Calculated properties

| Formula | Symmetry | Case | Functional | Remark | Result |
|---|---|---|---|---|---|
| CaAlTaO5 | C2/c | La on Ca's site | r²SCAN with HSE06 band edges | further charges may be stable | zero phonon line (hole capture at charge 0) 4.80 eV; relaxation energy (hole capture at charge 0) 0.99 eV; mean phonon energy (hole capture at charge 0) 83 meV; classical barrier to nonradiative capture (hole capture at charge 0) 3.69 eV; emission peak if radiative (hole capture at charge 0) 3.82 eV; emission width at 300 K (hole capture at charge 0) 0.70 eV |
| IrSbP | P21/c | S incorporated on the P sublattice | r²SCAN with HSE06 band edges | further charges may be stable | zero phonon line (hole capture at charge -1) 1.03 eV; relaxation energy (hole capture at charge -1) 0.29 eV; mean phonon energy (hole capture at charge -1) 23 meV; lower bound on the Huang Rhys factor (hole capture at charge -1) 12.7; classical barrier to nonradiative capture (hole capture at charge -1) 0.46 eV; emission peak if radiative (hole capture at charge -1) 0.73 eV |
| skutterudite iridium triphosphide | Im-3 | S incorporated on the P sublattice | r²SCAN with HSE06 band edges | - | zero phonon line (electron capture at charge 0) 0.52 eV; relaxation energy (electron capture at charge 0) 0.31 eV; mean phonon energy (electron capture at charge 0) 29 meV; lower bound on the Huang Rhys factor (electron capture at charge 0) 10.5; classical barrier to nonradiative capture (electron capture at charge 0) 0.04 eV |
| YBiO4 | P2/c | Y vacancy | r²SCAN with HSE06 band edges | - | zero phonon line (electron capture at charge +2) 1.16 eV; relaxation energy (electron capture at charge +2) 0.73 eV; mean phonon energy (electron capture at charge +2) 52 meV; lower bound on the Huang Rhys factor (electron capture at charge +2) 13.9; classical barrier to nonradiative capture (electron capture at charge +2) 0.07 eV |
| α-PbO2-type GeO2 | Pbcn | N on O's site | r²SCAN with HSE06 band edges | - | zero phonon line (hole capture at charge -1) 2.88 eV; relaxation energy (hole capture at charge -1) 1.11 eV; mean phonon energy (hole capture at charge -1) 65 meV; lower bound on the Huang Rhys factor (hole capture at charge -1) 17.2; classical barrier to nonradiative capture (hole capture at charge -1) 0.70 eV; emission peak if radiative (hole capture at charge -1) 1.77 eV |
| K2HfH6 | P-62m | Co on Hf's site | r²SCAN with HSE06 band edges | further charges may be stable | zero phonon line (hole capture at charge 0) 2.86 eV; relaxation energy (hole capture at charge 0) 0.80 eV; emission peak if radiative (hole capture at charge 0) 2.05 eV; emission width at 300 K (hole capture at charge 0) 0.87 eV |
| ZnGa2GeN4 | I-42m | Ni incorporated on the Zn sublattice | r²SCAN with HSE06 band edges | further charges may be stable | zero phonon line (electron capture at charge +1) 1.89 eV; relaxation energy (electron capture at charge +1) 0.45 eV; mean phonon energy (electron capture at charge +1) 63 meV; lower bound on the Huang Rhys factor (electron capture at charge +1) 7.1; classical barrier to nonradiative capture (electron capture at charge +1) 1.15 eV; emission peak if radiative (electron capture at charge +1) 1.44 eV |
| BaPdTeO6 | P312 | Pd vacancy | r²SCAN with HSE06 band edges | further charges may be stable | zero phonon line (hole capture at charge -1) 1.93 eV; relaxation energy (hole capture at charge -1) 1.09 eV; emission peak if radiative (hole capture at charge -1) 0.84 eV; emission width at 300 K (hole capture at charge -1) 0.58 eV |